Computed values

Compound & Symmetry & System & Functional & Remark & Result \\
\hline
LaCuGe & P6̄m2, No. 187 & - & r²SCAN & - & Vzz at the La nucleus -7.60 ×10²¹ V/m²; ηQ(La) 0.00; absolute value of the nuclear quadrupole coupling constant of lanthanum 37.9 MHz; maximum lanthanum nuclear quadrupole resonance (NQR) frequency 8.11 MHz; Vzz at the Cu nucleus 9.39 ×10²¹ V/m²; ηQ(Cu) 0.00 \\
KLiBaF₄ & Cmcm, No. 63 & - & r²SCAN & - & electron DOS mass mde 0.59 m_e; effective density of states in the conduction band at 300 K 1.1e+19 cm^-3; energy offset of the second conduction band from the first 0.50 eV; hole mass 3.9 m_e; effective hole mass for density of states calculations 6.6 m_e; effective density of states in the valence band at 300 K 4.3e+20 cm^-3 \\
monolayer Bi2Te3 on IrO2(110) & - & - & r²SCAN+rVV10 & the sheet didn't stay whole & unrelaxed work of separation W_sep 1.379 J/m2; out-of-plane spacing between the 2D layer and the electrode 1.738 Å; WF of the contact 6.006 eV; vacuum level (VL) shift due to the added sheet -1.143 eV \\
K₂MgTe₂ & Ibam, No. 72 & - & r²SCAN+rVV10 & - & energy separation between the two highest valence bands 0.12 eV \\
La₃CaMg₂ & P4/mmm, No. 123 & - & AM05 & - & volume per atom 32.9 A^3/atom \\
Tl₃PrS₃ & P2₁/m, No. 11 & - & r²SCAN+rVV10 & 4f levels left out & energy above the convex hull 3 meV/atom; ρ_calc 6.66 g/cc; spin-orbit-corrected formation energy per atom -1.083 eV per atom \\
CaTiTeO₆ & P3̄1c, No. 163 & p-type carriers & r²SCAN with spin–orbit coupling & The holes are so heavy that they may hop rather than move in bands, which the calculation assumes & thermopower at 900 K for a doping level of 1e+18 cm⁻³ 883 μV/K; thermopower at 900 K for a doping level of 1e+19 cm⁻³ 684 μV/K; thermopower at 900 K for a doping level of 1e+20 cm⁻³ 486 μV/K; thermopower at 900 K for a doping level of 1e+21 cm⁻³ 286 μV/K \\
Cu2SnSeS2 & Cc & - & HSE06 & - & electron effective mass 0.10 m_e \\